Task: estimate the r2SCAN result for orthorhombic Sc2HfRh (Cmcm).
Answer: bare Drude plasma energy 2.86 eV, minimum unscreened plasma energy over polarizations 1.81 eV, lowest plasmon frequency 13.63 eV, −Re(ε)/Im(ε) at a wavelength of 633 nm 0.02, absorptance averaged over the solar spectrum in the opaque limit 44 % and visible light transmission (VLT) through a 10 nm film 26 %

Q: What does r²SCAN+rVV10 give for a (110)-oriented monoclinic In3Se2S2 surface (C2/m) (14.8 Å thick layer)?
A: The valence band maximum below the vacuum level is 5.50 eV.

Task: estimate the PBEsol result for rhombohedral BaScB2O6 (R-3) (+1% uniaxial deformation along [1-100]).
Answer: mean atomic volume 12.9 Å3/atom

Q: What does r²SCAN+U give for monoclinic Ti22Ta2O49 (Pm)?
A: The density is 4.39 g/cm^3 and the decomposition energy ΔE_d (compound minus competing phases) is 31 meV per atom.

Task: estimate the HSE06 result for tetragonal Rh3PtAl4 (P4/mmm).
Answer: average DOS within approximately ±0.2 eV of the Fermi level 0.228 states/eV per atom

Q: What does r²SCAN+rVV10 give for hexagonal Rb3Bi (P6_3/mmc) (remark: without LO-TO splitting)?
A: The maximum zone-center phonon frequency (no LO-TO splitting) is 87 cm^-1.

Task: estimate the r2SCAN result for monoclinic SrCdAlF7 (P2_1/c).
Answer: mean atomic volume 12.5 Å3/atom

Q: What does r2SCAN give for rhombohedral Sc8C4N (R-3m)?
A: The net magnetic moment μ is 0.08 μB per atom.

Q: What does r2SCAN give for a (101)-oriented tetragonal CaNiSiN surface (P4/nmm) (top layer Ca, then Ni)?
A: The outward relaxation of surface Ca atoms relative to the slab center is -0.24 Å.

Task: estimate the TM result for Pt4Ni3PdAu4Ga4 (I4mm).
Answer: average DOS within approximately ±0.4 eV of the Fermi level 0.362 states/eV per atom

Q: What does WC give for tetragonal AuCuGa4 (P4/mmm)?
A: The average DOS within approximately ±0.2 eV of the Fermi level is 0.298 states/eV per atom.

Task: estimate the r2SCAN result for orthorhombic ordered Mg0.5Zn0.5Ga7 (Cmmm).
Answer: absorption cross section per particle volume (C_abs/V) for a small sphere immersed in water, 400 to 700 nm 2.0 μm²/μm³ and absorption cross section per particle volume (C_abs/V) for a small sphere immersed in water, 700 to 1350 nm 0.58 μm²/μm³

Q: What does r2SCAN give for monoclinic BaYCuO3 (P2_1/m)?
A: The calculated E_g (direct) is 2.42 eV.

Task: estimate the r²SCAN+U result for monoclinic Co5Cr3O16 (Cm).
Answer: net magnetic moment μ 0.12 μB per atom

Q: What does HSE06 give for a (001)-oriented orthorhombic KCuZrSe3 surface (Cmcm) (top layer a half layer of KCuSe, then Se, from the bulk band edges)?
A: The conduction band minimum below the vacuum level is 3.89 eV.

Q: What does r2SCAN give for Ru5RhGa6 (Immm)?
A: The elastic constant C44 is 117 GPa, the elastic constant C55 is 84.9 GPa and the elastic constant C66 is 115 GPa.